formula	symmetry	theory	result
BiSbS2O6F2	No. 6	r2SCAN	volume of the unit cell 202.7 Å³; number of formula units Z 1
Ga6Si5	No. 167	PBEsol	volume of the unit cell (hexagonal axes, 66 atoms) 1230 Å³
Ag2AuAl	No. 123	HSE06	volume of the unit cell (Z = 1) 67.97 Å³
TiGe2O6	No. 21	rigid-ion Morse (force field)	volume of the unit cell (Z = 2) 320.0 Å³; volume per atom 17.78 Å³
NaScS2	R-3m	mBEEF	volume of the unit cell (hexagonal axes) 240.9 Å³; number of formula units Z 3; volume per atom 20.08 Å³
Ca10MgCd	No. 139	PBEsol	volume of the unit cell 878.1 Å³; number of formula units Z 2
BaBr4	No. 2	r²SCAN+rVV10	volume of the unit cell 328.3 Å³; number of formula units Z 2
Ta4CN3	No. 194	r2SCAN	volume of the unit cell 173.4 Å³; number of atoms in the cell 16